Computed values

At the DFT (r2SCAN) level, BaNiN (space group Pbcm) shows a volume of the conventional unit cell (Z = 8) of 485.0 Å³.

At the r2SCAN+SOC level, MgTiCuPt (space group F-43m) shows a volume of the conventional unit cell of 239.6 Å³, a number of formula units Z of 4 and a volume per atom of 14.98 Å³.

According to r2SCAN+rVV10, K2CaNpSe4 (space group P2/m) has a volume of the conventional unit cell (Z = 1) of 234.4 Å³ and a volume per atom of 29.30 Å³.

According to DFT-PBEsol, cubic BaTiO3 (space group Pm-3m) has a volume of the conventional unit cell of 62.70 Å³ and a number of atoms in the cell of 5.